First-principles data

| crystal | space group | system | theory | remark | result |
|---|---|---|---|---|---|
| 3C-silicon carbide | - | Si monovacancy adjacent to an O-for-C substitution | HSE | - | (+1/0) CTL above the VBM 1.15 eV; (+1/0) CTL below the CBM 1.07 eV; (0/-1) CTL above the VBM 2.17 eV; (0/-1) CTL below the CBM 0.05 eV |
| IrSiS | P2_1/c, monoclinic | S monovacancy | HSE | - | (+2/+1) CTL above the VBM 0.51 eV; (+2/+1) CTL below the CBM 1.30 eV; (+1/0) CTL above the VBM 0.68 eV; (+1/0) CTL below the CBM 1.13 eV; (0/-1) CTL above the VBM 1.40 eV; (0/-1) CTL below the CBM 0.42 eV |
| Cu2HgSiSe2S2 | Fmm2, orthorhombic | P-for-Si substitution | HSE | - | (+1/0) CTL above the VBM 1.30 eV; (+1/0) CTL below the CBM 0.01 eV |
| Rb2Hg3S4 | Ibam | interstitial Hg | r2SCAN+rVV10 with HSE06 band edges | further charges may be stable | (+2/0) CTL above the VBM 1.55 eV; (+2/0) CTL below the CBM 1.17 eV |
| RuAsSe | P21 | As vacancy, site 2a at 0.35 0.63 0.38 | DD-RSH-CAM | - | (0/-1) CTL above the VBM 0.85 eV; (0/-1) CTL below the CBM 0.67 eV |
| ScSiTe3 | P-31m, trigonal | As-for-Te substitution | HSE | - | (0/-1) CTL above the VBM 0.27 eV; (0/-1) CTL below the CBM 0.97 eV |
| Ag2Al2SeS3 | C2, monoclinic | F-for-S substitution, site 4c at 0.25 0.27 0.7 | HSE | - | (+1/-1) CTL above the VBM 2.22 eV; (+1/-1) CTL below the CBM 0.69 eV |
| BaB2Se4 | Cc, monoclinic | Nd-for-Ba substitution | r2SCAN+rVV10 with HSE06 band edges | 4f levels left out | (+1/0) CTL above the VBM 2.08 eV; (+1/0) CTL below the CBM 0.84 eV; (0/-1) CTL above the VBM 2.44 eV; (0/-1) CTL below the CBM 0.48 eV |
| gallium(III) nitride | - | N monovacancy adjacent to a C-for-Ga substitution | HSE | C_Ga–v_N can rearrange into a lower defect; at or just beyond a band edge in HSE06 | (0/-1) CTL above the VBM 3.22 eV; (0/-1) CTL below the CBM -0.02 eV |
| RbBS3 | P2_1/c, monoclinic | Br-for-S substitution, site 4e at 0.06 0.7 0.87 | r2SCAN with HSE06 band edges | further charges may be stable | (+1/-1) CTL above the VBM 1.44 eV; (+1/-1) CTL below the CBM 2.03 eV |
| α-aluminium oxide | - | O self-interstitial adjacent to H in an interstitial position | PBE0 | - | (+2/+1) CTL above the VBM 1.08 eV; (+1/-1) CTL above the VBM 3.91 eV |
| titanium trisulfide | P2_1/m, monoclinic | Cl-for-S substitution, site 2e at 0.74 0.25 0.45 | r2SCAN+rVV10 with HSE06 band edges | further charges may be stable | (+1/0) CTL above the VBM 1.00 eV; (+1/0) CTL below the CBM 0.08 eV |
| K2Mg2AsP | P4mm, tetragonal | K monovacancy, site 1a at 0 0 0 | HSE | - | (0/-1) CTL above the VBM 0.15 eV; (0/-1) CTL below the CBM 2.12 eV |
| CsNaTe | P4/nmm, tetragonal | Ba-for-Cs substitution | r2SCAN+rVV10 with HSE06 band edges | - | (+1/0) CTL above the VBM 2.84 eV; (+1/0) CTL below the CBM 0.06 eV |
| wurtzite BeO | P63mc | Li on Be's site next to a vacancy of O | HSE | Li_Be–v_O(-3) is lower with its parts further apart; some electrons of Li_Be–v_O(-4) may be the host's own; Li_Be–v_O(-4) has rearranged away from the named sites; Li_Be–v_O(-4) may not be converged | (-3/-4) CTL above the VBM 9.25 eV; (-3/-4) CTL below the CBM 0.33 eV |
| tetragonal diarsenic pentoxide | - | S-for-O substitution, site 8b at 0.02 0.76 0.67 | r2SCAN with HSE06 band edges | - | (+1/0) CTL above the VBM 1.28 eV; (+1/0) CTL below the CBM 2.41 eV |